Simulation summary

[derived from perturbation theory for the dielectric response (r2SCAN)] LaSBr in P21/c: largest minus intermediate principal index of refraction = 0.021